Computed values

Task: estimate the r2SCAN with HSE06 band edges result for the 3C-SiC(001)–Ti2N interface (remark: this method failed its lab check).
Answer: electron barrier 0.41 eV and hole barrier 1.81 eV

Q: What does r2SCAN+rVV10 with HSE06 band edges give for BP(110) (F-43m) with a CoGa(110) (Pm-3m) overlayer (remark: this method failed a lab check: a barrier's change between two metals on one substrate)?
A: The electron barrier is 1.10 eV and the hole barrier is 0.851 eV.